compound; symmetry; method; result; experimental value
Rb2PdCl3F; Amm2; r²SCAN+rVV10 shifted to the HSE06 gap; "refractive index at long wavelengths 1.70; electronic permittivity 2.88; refractive index at 589 nm 1.73; birefringence at long wavelengths 0.197; birefringence at 589 nm 0.227; Abbe number 28"; -
Cs2ZrAg2Po4; C222; r²SCAN+rVV10 shifted to the HSE06 gap; "refractive index at long wavelengths 2.66; electronic permittivity 7.06; refractive index at 589 nm 3.15; birefringence at long wavelengths 0.021; birefringence at 589 nm 0.135; onset of direct absorption at 1 per μm 2.19 eV"; -
BaZnCrF7; P21/c; r²SCAN+U shifted to the HSE06 gap; "refractive index at long wavelengths 1.55; electronic permittivity 2.41; refractive index at 589 nm 1.56; birefringence at long wavelengths 0.012; birefringence at 589 nm 0.013; Abbe number 78"; -
NiAl2O4 (nickel aluminate); Cm; r²SCAN+U shifted to the HSE06 gap; "refractive index at long wavelengths 1.79; electronic permittivity 3.20; refractive index at 589 nm 1.81; birefringence at long wavelengths 0.010; birefringence at 589 nm 0.011; Abbe number 54"; NiAl2O4 (Fd-3m): refractive index = 1.875 (at 589 nm)
U2CmO6; Cc; r²SCAN+U shifted to the HSE06 gap; "refractive index at long wavelengths 2.34; electronic permittivity 5.47; refractive index at 589 nm 2.55; birefringence at long wavelengths 0.122; birefringence at 589 nm 0.342; onset of direct absorption at 1 per μm 1.73 eV"; -
Ca2MnSe3; Cmcm; r²SCAN+rVV10 shifted to the HSE06 gap; "refractive index at long wavelengths 2.35; electronic permittivity 5.53; refractive index at 589 nm 2.50; birefringence at long wavelengths 0.038; birefringence at 589 nm 0.053; onset of direct absorption at 1 per μm 3.21 eV"; -
CaSn3Te4; Cmmm; r²SCAN+rVV10 shifted to the HSE06 gap; "refractive index at long wavelengths 4.92; electronic permittivity 24.2; refractive index at 589 nm 4.61; birefringence at long wavelengths 0.253; birefringence at 589 nm 0.687; onset of direct absorption at 1 per μm 0.57 eV"; -
Li4VTe3O12; P2; r²SCAN shifted to the HSE06 gap; "refractive index at long wavelengths 2.03; electronic permittivity 4.13; refractive index at 589 nm 2.11; birefringence at long wavelengths 0.131; birefringence at 589 nm 0.151; onset of direct absorption at 1 per μm 2.61 eV"; -
Cs2NaAgF6; Fm-3m; r²SCAN shifted to the HSE06 gap; "refractive index at long wavelengths 1.67; electronic permittivity 2.78; refractive index at 589 nm 1.72; Abbe number 13; onset of direct absorption at 1 per μm 2.91 eV; calculated onset above band gap 0.09 eV"; -
C15H13Cl4N3Zn; Imm2; r²SCAN+rVV10 shifted to the HSE06 gap; "refractive index at long wavelengths 1.80; electronic permittivity 3.22; refractive index at 589 nm 1.86; birefringence at long wavelengths 0.385; birefringence at 589 nm 0.457; Abbe number 16"; -
Sr2FeRuO6; Fm-3m; r²SCAN+U shifted to the HSE06 gap; "refractive index at long wavelengths 2.47; electronic permittivity 6.09; refractive index at 589 nm 2.71; onset of direct absorption at 1 per μm 2.82 eV; calculated onset above band gap 0.52 eV; onset of direct absorption at 10 per μm 2.95 eV"; -
Cr2Ge2O7; C2/m; r²SCAN+U shifted to the HSE06 gap; "refractive index at long wavelengths 1.93; electronic permittivity 3.71; refractive index at 589 nm 1.97; birefringence at long wavelengths 0.097; birefringence at 589 nm 0.103; Abbe number 33"; -
C10H8ClN3O2; P-1; r²SCAN+rVV10 shifted to the HSE06 gap; "refractive index at long wavelengths 1.91; electronic permittivity 3.63; refractive index at 589 nm 2.14; birefringence at long wavelengths 0.784; birefringence at 589 nm 1.264; onset of direct absorption at 1 per μm 2.66 eV"; -
NaCd2GaF8; Cmmm; r²SCAN shifted to the HSE06 gap; "refractive index at long wavelengths 1.47; electronic permittivity 2.15; refractive index at 589 nm 1.47; birefringence at long wavelengths 0.025; birefringence at 589 nm 0.025; Abbe number 76"; -
BaCaLaSbO6; P-1; r²SCAN shifted to the HSE06 gap; "refractive index at long wavelengths 1.92; electronic permittivity 3.67; refractive index at 589 nm 1.95; birefringence at long wavelengths 0.030; birefringence at 589 nm 0.032; Abbe number 43"; -
RbPuI4; C2/m; r²SCAN+rVV10 shifted to the HSE06 gap; "refractive index at long wavelengths 1.86; electronic permittivity 3.46; refractive index at 589 nm 1.91; birefringence at long wavelengths 0.064; birefringence at 589 nm 0.073; onset of direct absorption at 1 per μm 3.16 eV"; -
CsAgTcF6; P-31c; r²SCAN shifted to the HSE06 gap; "refractive index at long wavelengths 1.50; electronic permittivity 2.24; refractive index at 589 nm 1.51; birefringence at long wavelengths 0.023; birefringence at 589 nm 0.027; Abbe number 50"; -
PbGaF5; I4/m; r²SCAN shifted to the HSE06 gap + SOC; "refractive index at long wavelengths 1.66; electronic permittivity 2.74; refractive index at 589 nm 1.68; birefringence at long wavelengths 0.015; birefringence at 589 nm 0.016; Abbe number 44"; -
Gd2TeSe2; Immm; r²SCAN+rVV10 shifted to the HSE06 gap; "refractive index at long wavelengths 2.62; electronic permittivity 6.88; refractive index at 589 nm 2.97; birefringence at long wavelengths 0.184; birefringence at 589 nm 0.327; onset of direct absorption at 1 per μm 2.46 eV"; -
NaGaBr4; Pnma; r²SCAN+rVV10 shifted to the HSE06 gap; "refractive index at long wavelengths 1.78; electronic permittivity 3.18; refractive index at 589 nm 1.82; birefringence at long wavelengths 0.015; birefringence at 589 nm 0.015; Abbe number 31"; -
BiSe2; C2/m; r²SCAN+rVV10 shifted to the HSE06 gap; "refractive index at long wavelengths 3.53; electronic permittivity 12.5; refractive index at 589 nm 4.36; birefringence at long wavelengths 0.382; birefringence at 589 nm 0.470; onset of direct absorption at 1 per μm 1.18 eV"; -
RbNaThBr6; P-31c; r²SCAN+rVV10 shifted to the HSE06 gap; "refractive index at long wavelengths 1.70; electronic permittivity 2.90; refractive index at 589 nm 1.73; birefringence at long wavelengths 0.004; birefringence at 589 nm 0.004; Abbe number 34"; -
NaSr3MoO6; C2/c; r²SCAN+U shifted to the HSE06 gap; "refractive index at long wavelengths 2.06; electronic permittivity 4.24; refractive index at 589 nm 1.88; birefringence at long wavelengths 0.029; birefringence at 589 nm 0.319; onset of direct absorption at 1 per μm 1.78 eV"; -
K2ErYTe4; P2/m; r²SCAN+rVV10 shifted to the HSE06 gap; "refractive index at long wavelengths 2.48; electronic permittivity 6.17; refractive index at 589 nm 2.77; birefringence at long wavelengths 0.163; birefringence at 589 nm 0.291; onset of direct absorption at 1 per μm 2.94 eV"; -